Computed values

* Ag2RbF5 in Cmmm, no. 65: r²SCAN cell volume V (Z = 2) 257.3 Å³, volume per atom 16.08 Å³
* Cr3PtAu4 in P2/m: PET-OMat-S (machine-learned potential) cell volume V 133.8 Å³, number of atoms in the cell 8
* Bi2AgO2Br3 in I4/mmm, no. 139: r2SCANh cell volume V 364.2 Å³, number of formula units Z 2
* Al4PAsSb2 in Cm, no. 8: GGA-PBEsol cell volume V 405.1 Å³, number of formula units Z 2
* GaAl4Ni18Si in I4/mmm, no. 139: GGA-PBEsol cell volume V 519.2 Å³, number of formula units Z 2
* Ru2CoPtSi8 in P2/m: DFT-LDA cell volume V 170.5 Å³, number of atoms in the cell 12, volume per atom 14.21 Å³
* AuCuRb2Br6 in I4/mmm, no. 139: HSEsol cell volume V (Z = 2) 619.4 Å³
* YAuSTe in R-3m: rev-vdW-DF2 cell volume V (hexagonal axes, 24 atoms) 637.4 Å³